Calculated properties

When monoclinic NiCu2Ag2 [Cm] is calculated with WC, the cell volume (Z = 2) is 134.1 Å³.

When trigonal PbGe2C [P3m1] is calculated with r2SCAN+rVV10, the volume of the unit cell (Z = 1) is 78.86 Å³.

We ran r²SCAN on monoclinic Ga4AlP2Bi3 [Cm] and found that its unit-cell volume (Z = 2) is 533.9 Å³ and its volume per atom is 26.69 Å³.

We ran GGA-PBEsol on orthorhombic Cs2Li4PSb [Pmm2] and found that its unit cell volume is 219.9 Å³, its number of formula units Z is 1 and its volume per atom is 27.49 Å³.

We ran GGA-PBE on wurtzstannite Cu2ZnSnS4 and found that its unit cell volume is 327.0 Å³, its number of atoms in the cell is 16 and its volume per atom is 20.44 Å³.

We ran GGA-PBEsol on monoclinic Pt4GeSi3 [P2_1] and found that its unit-cell volume is 243.4 Å³ and its number of formula units Z is 2.

We ran PET-OMAD-S+D3(BJ) (machine-learned potential) on In2GaSb2As [Imm2] and found that its conventional cell volume (Z = 2) is 350.6 Å³.

When Heusler LiIrGa2 is calculated with PET-OMAD-S (machine-learned potential), the volume of the unit cell is 217.3 Å³ and the number of formula units Z is 4.

We ran HSE06+D3 on triclinic NaAlP2Se3S3 [P1] and found that its volume of the unit cell is 228.8 Å³ and its number of atoms in the cell is 10.

When monoclinic LiScI4 [C2/m] is calculated with r2SCAN+rVV10, the unit cell volume (Z = 2) is 408.4 Å³.

When trigonal Li2Ti3Pd2AuInAl2 [P3m1] is calculated with B3LYP, the cell volume V is 180.8 Å³ and the number of atoms in the cell is 11.

We ran PET-MAD-S 1.6 (machine-learned potential) on rhombohedral BaCu4P2 [R-3m] and found that its volume of the unit cell (hexagonal axes) is 348.9 Å³ and its number of atoms in the cell is 21.